DFT results

We ran r²SCAN on Pt2Hg3Se2Te3 [C2/m] and found that its formation energy is -0.17 eV per atom.